DFT results

With DFT (PBEsol), we obtain for tetragonal cobalt gallium germanide CoGaGe (P4/nmm) an a-axis resistivity at room temperature of 20 micro-ohm cm and a c-axis resistivity at room temperature of 32 micro-ohm cm. Calculations on DyAuIn (P-62m) with DFT (r2SCAN) yield an a-axis resistivity at room temperature of 110 micro-ohm cm and a c-axis resistivity at room temperature of 17 micro-ohm cm.